HSE run on CsTaO₃ (cesium tantalate) in C2/m finished: magnetic moment = 0.00 μB/formula unit
GGA-PBEsol run on Co2 Fe1 Mn2 Pt1 in P4mm (remark: another spin order may be lower) finished: magnetic moment = 12.99 μB/formula unit
r2SCAN+D4 run on As1 P3 S4 in R3m finished: magnetic moment = 0.00 μB/formula unit
r²SCAN run on CuMn2Se4 in Fd-3m finished: magnetic moment = 7.0 μB/formula unit
mTASK run on Na1 O3 Ru1 in R3̄c (remark: not the ground state; doubtful) finished: magnetic moment = 2.57 μB/formula unit
HSE run on Ni4 O8 Sr1 in R3̄m (remark: other calculations of this phase find no net moment) finished: magnetic moment = 2.00 μB/formula unit
r2SCAN+rVV10 run on Ge2 Sb1 Te1 Zr2 in P4/nmm finished: magnetic moment = 0.00 μB/formula unit
revPBE run on Ce6 S17 Si4 in P1̄ finished: magnetic moment = 2.07 μB/formula unit
r2SCAN+rVV10 run on Co1 Cu4 Pt3 in P1̄ (remark: another spin order may be lower) finished: magnetic moment = 2.17 μB/formula unit
r2SCAN+rVV10 run on Co3 Ru1 in P6̄m2 (remark: other calculations of this phase find no net moment) finished: magnetic moment = 5.16 μB/formula unit
r²SCAN run on N5 Nb4 in I4/m finished: magnetic moment = 0.00 μB/formula unit
r²SCAN run on Cu1 Ga2 Pr1 in Cmmm (remark: 4f moments left out) finished: magnetic moment = 0.00 μB/formula unit
r²SCAN run on PdAs₂ (palladium diarsenide) in Pa3̄ finished: magnetic moment = 0.00 μB/formula unit
r2SCAN+rVV10 run on Cd4 S1 Te3 in Pmm2 finished: magnetic moment = 0.00 μB/formula unit
r²SCAN run on Li5 Mn1 O4 in Aea2 finished: magnetic moment = 4.0 μB/formula unit
r²SCAN run on Ti2MoZn in P4/mmm finished: magnetic moment = 0.00 μB/formula unit